DFT results

Formula & Space group & Theory & Result \\
\hline
Cu2SiSe3 & Cc & HSE & calculated E$_g$ (direct) 1.45 eV \\
IrAu2Sn6 & Immm & r²SCAN & interband contribution to ε$_2$ at 3 eV 15; interband contribution to ε$_2$ at 5 eV 6.4 \\